Computed values

WC-type NbN by DFT-r2SCAN => resistivity–mean free path product along the worst axis 117 ×10⁻¹⁶ Ω m²
α-Ce2S3 (Pnma) by DFT-r2SCAN => resistivity–mean free path product along the worst axis 523 ×10⁻¹⁶ Ω m², spin polarization of the current 54 %